First-principles data

| formula | symmetry | system | measured | functional | remark | calculated minimum direct band gap [eV] |
|---|---|---|---|---|---|---|
| Zn2TiTe4 | I-42m | - | - | LDA | - | 0.958 |
| Cu3Al2InSe6 | C2 | - | - | HSE06+D3 | - | 1.623 |
| chalcopyrite AgInS2 | I-42d | -4.5% biaxial strain in the (001) plane | unstrained AgInS2 (chalcopyrite, I-42d): band gap = 1.9 eV | LDA | - | 0.303 |
| fluorite-type tin dioxide | - | - | SnO2 (rutile, P42/mnm): band gap = 3.6 eV (single crystal) | PBEsol | doubtful: two programs disagree under PBEsol | 1.463 |
| Cu2TlAlOSe3 | P1 | - | - | r2SCANh | - | 0.461 |
| ScGaAlN3 | P3m1 | +3.6% [0001]/[11-20] shear strain | - | GW (G0W0 from PBE) | - | 3.177 |
| lead(IV) chloride | C2/c | at 1.5 GPa | - | GW (G0W0 from HSE06) | - | 3.901 |
| ordered AlP0.5As0.25Sb0.25 | P-4m2 | - | - | sX-LDA | - | 1.181 |
| ordered AuAl0.5Ga0.5S2 | I-4 | lattice fixed to that of Ag2AlGaS4 | - | HSE06 | - | 1.457 |